At the r2SCAN meta-GGA level, Pt5Al2B (space group I-42m) shows a formation energy per atom of -0.66 eV atom⁻¹. At the r²SCAN+D4 level, hexagonal Hg3AsS4Cl (space group P63mc) shows a formation energy per atom of -0.34 eV atom⁻¹. At the r2SCAN meta-GGA level, monoclinic intermetallic MnFe4Co5 (space group C2/m) shows a formation energy per atom of -0.23 eV atom⁻¹. At the r²SCAN+rVV10 level, tetragonal francium scandium bromide Fr2ScBr5 (space group P4/mmm) shows a formation energy per atom of -2.01 eV atom⁻¹. According to DFT (PBE), rhombohedral lithium thallium bismuth antimonide Li10Tl5Bi3Sb2 (space group R-3m) has a formation energy per atom of -0.40 eV atom⁻¹. According to DFT (PBE), hexagonal zirconium ruthenium carbide Zr2RuC (space group P63/mmc) (remark: doubtful: it includes the strain energy of another functional's geometry) has a formation energy per atom of -0.53 eV atom⁻¹. According to r2SCAN meta-GGA, hexagonal intermetallic YCu2 (space group P6/mmm) has a formation energy per atom of -0.24 eV atom⁻¹. According to DFT (PBE), tetragonal sodium mercury selenide Na2HgSe2 (space group I4/mmm) has a formation energy per atom of -0.76 eV atom⁻¹. At the optB86b-vdW level, beta-Na3PS4 shows a formation energy per atom of -0.95 eV atom⁻¹. At the DFT (PBE) level, orthorhombic terbium nickel germanide TbNiGe2 (space group Cmcm) shows a formation energy per atom of -0.71 eV atom⁻¹. According to r²SCAN+rVV10, Zn3MoN4 (space group I-42m) has a formation energy per atom of -0.38 eV atom⁻¹. At the MACE-MPA-0 (machine-learned potential) level, monoclinic tin lead magnesium selenide SnPb2Mg3Se6 (space group C2/m) shows a formation energy per atom of -0.85 eV atom⁻¹. At the r2SCAN meta-GGA level, orthorhombic RbNH2SO3 (space group Pbca) shows a formation energy per atom of -1.24 eV atom⁻¹. According to r2SCAN meta-GGA, cubic potassium calcium silicide K6CaSi8 (space group Pa-3) has a formation energy per atom of -0.13 eV atom⁻¹. According to r²SCAN+U, hexagonal calcium iron oxide CaFe2O4 (space group P-6) has a formation energy per atom of -2.13 eV atom⁻¹. As measured, CaFe2O4 (Pnma) has a formation enthalpy of -1476.5 kJ/mol (298 K). According to r²SCANh, rock-salt BaO (space group Fm-3m) has a formation energy per atom of -2.76 eV atom⁻¹. Measurements on it find a formation enthalpy of -553.5 kJ/mol (NaCl type, 298 K).